Simulation summary

[r2SCAN meta-GGA] In4Sn (C2/m, monoclinic): n(Sn 5p) per atom summed over filled states = 2.3, occupied Sn 5p band center relative to the Fermi level = -3.19 eV
[r2SCAN meta-GGA] YBi12O20 (I23, cubic): n(Y 4d) per atom summed over filled states = 1.2, occupied Y 4d band center relative to the Fermi level = -2.64 eV, n(Bi 6s) per atom summed over filled states = 1.7, occupied Bi 6s band center relative to the Fermi level = -8.16 eV, n(Bi 6p) per atom summed over filled states = 1.4, occupied Bi 6p band center relative to the Fermi level = -3.39 eV
[r2SCAN meta-GGA] La2RuPdN (P4/mmm, tetragonal): n(La 5d) per atom summed over filled states = 1.9, occupied La 5d band center relative to the Fermi level = -2.34 eV, n(La 4f) per atom summed over filled states = 0.2, occupied La 4f band center relative to the Fermi level = -2.07 eV, n(Ru 4d) per atom summed over filled states = 6.9, occupied Ru 4d band center relative to the Fermi level = -2.27 eV
[r2SCAN meta-GGA] Tl6Ge2O7 (P-3): n(Tl 6s) per atom summed over filled states = 1.7, DOS-weighted average of E − E_VBM over occupied Tl 6s states = -3.79 eV, n(Tl 6p) per atom summed over filled states = 0.7, DOS-weighted average of E − E_VBM over occupied Tl 6p states = -2.71 eV, n(Ge 4s) per atom summed over filled states = 0.5, DOS-weighted average of E − E_VBM over occupied Ge 4s states = -7.57 eV
[r2SCAN+rVV10] Ba2Ag4SnSb3 (P-4m2, tetragonal): n(Ba 5p) per atom summed over filled states = 6.0, occupied Ba 5p band center relative to the Fermi level = -13.66 eV, n(Ag 4d) per atom summed over filled states = 9.8, occupied Ag 4d band center relative to the Fermi level = -4.90 eV, n(Sn 5s) per atom summed over filled states = 1.7, occupied Sn 5s band center relative to the Fermi level = -6.89 eV
[r2SCAN meta-GGA] TaCoNiGa (F-43m, cubic): n(Ta 5d) per atom summed over filled states = 4.1, occupied Ta 5d band center relative to the Fermi level = -3.45 eV, n(Co 3d) per atom summed over filled states = 7.8, occupied Co 3d band center relative to the Fermi level = -2.75 eV, n(Ni 3d) per atom summed over filled states = 8.8, occupied Ni 3d band center relative to the Fermi level = -2.69 eV
[r2SCAN+U] Ba2NpNbO6 (C2/m, monoclinic): n(Ba 5p) per atom summed over filled states = 5.9, DOS-weighted average of E − E_VBM over occupied Ba 5p states = -13.68 eV, n(Np 6d) per atom summed over filled states = 1.3, DOS-weighted average of E − E_VBM over occupied Np 6d states = -5.14 eV, n(Np 5f) per atom summed over filled states = 4.2, DOS-weighted average of E − E_VBM over occupied Np 5f states = -0.52 eV
[r2SCAN meta-GGA] NiRhS4 (P21/c, monoclinic): n(Ni 3d) per atom summed over filled states = 8.6, occupied Ni 3d band center relative to the Fermi level = -2.95 eV, n(Rh 4d) per atom summed over filled states = 8.0, occupied Rh 4d band center relative to the Fermi level = -3.80 eV, n(S 3p) per atom summed over filled states = 4.2, occupied S 3p band center relative to the Fermi level = -5.67 eV